DFT results

Formula	Space group	Theory	Remark	Result
Sr2CaN	Immm	r²SCAN+rVV10	-	single-layer thickness (outermost atoms, center to center) 3.48 Å; bulk interlayer spacing 6.62 Å; shortest interatomic distance between layers 4.45 Å
Si3Ge(112) [P-4m2] [diamond structure (110)] with an YSi2(10-11) [P6/mmm] overlayer	-	r²SCAN+rVV10	this method failed a lab check: work of separation	W_sep 1.71 J/m2
CaFeP	P4/nmm	r²SCAN+rVV10	-	net magnetization 1.0 μ_B/atom
C16H16N2O10Zn	P1	r²SCAN+rVV10	-	hole effective mass at 6° from the b axis 9.0 mₑ; effective mass of holes at 11° to the ab-plane normal 25 mₑ